ZnO, vacancy-assisted diffusion of substitutional nickel on zinc sites, q = -2, unpaired electrons: 2 by hybrid DFT (HSE06) (remark: this method missed its lab check) => ΔEm for migration in the (0 0 1) plane 1.04 eV
bulk 2H-WSe₂ (P6₃/mmc, hexagonal), interstitial indium (Inᵢ) diffusion, q = +1 by hybrid DFT (HSE06) (remark: r2SCAN's barrier changed by -0.24 eV from the smaller supercell to the larger, so it may not be converged in the cell's size) => ΔEm for migration in the (0 0 1) plane 1.39 eV
hexagonal BaPdAs (P6̄m2, hexagonal), barium vacancy diffusion, path: the easiest by r2SCAN+rVV10 on a learned potential's paths => migration barrier Em 1.48 eV
ZnSe, interstitial tin (Snᵢ) diffusion, q = 0 by hybrid DFT (HSE06) (remark: this method missed its lab check) => migration energy for three-dimensional diffusion 0.48 eV
orthorhombic SrHfO₃ (Pnma, orthorhombic), strontium vacancy diffusion, ion charge: 2, path: the easiest by r2SCAN on a learned potential's paths => migration barrier Em 3.46 eV
InAlSb2 (P-4m2), Al migration by the vacancy mechanism, charge: 3, path: the easiest by r2SCAN+rVV10 on a learned potential's paths => migration barrier Em 1.80 eV
monoclinic SrMoO₃ (C2/m, monoclinic), strontium vacancy diffusion, ion charge: 2, path: the easiest by r2SCAN+U on a learned potential's paths => migration barrier Em 2.88 eV
bulk 2H-WS₂, interstitial cobalt (Coᵢ) diffusion, q = +1, unpaired electrons: 2 by RPA+ on HSE06's orbitals (remark: In earlier runs, with structures that HSE06 relaxed itself, its barrier was 0.54 eV, so r2SCAN's may not suit this or the later methods; The program warned of gap_may_close; this method missed its lab check) => ΔEm for migration in the (0 0 1) plane 0.42 eV
GaP, interstitial gold (Auᵢ) diffusion, q = +1 by RPA+ on HSE06's orbitals (remark: In earlier runs, with structures that HSE06 relaxed itself, its barrier was 0.37 eV, so r2SCAN's may not suit this or the later methods) => migration energy for three-dimensional diffusion 0.46 eV
HfO2 (P21/c), Al migration by the vacancy mechanism, monoclinic, on Hf's site, paired with a vacancy of Hf, charge -5 by hybrid DFT (HSE06) (remark: The guest and the vacancy have formal charges of one sign, so they may repel, and be kept together only by the definition) => energy barrier for migration along [0 0 1] 2.15 eV, highest saddle-point energy for solute jumps 1.33 eV
ordered zinc-blende Si₀.₅Ge₀.₅ (F4̄3m, cubic), interstitial nickel (Niᵢ) diffusion, q = 0 by hybrid DFT (HSE06) => migration barrier in all three dimensions 0.39 eV
Si3N4, Cr migration by the interstitial mechanism, β-phase, charge +1, unpaired electrons: 5 by CCSD(T) embedded in RPA+ (remark: The program warned of embedding_open_shell_cut; this method missed its lab check) => migration energy barrier in the [0 0 1] direction 0.07 eV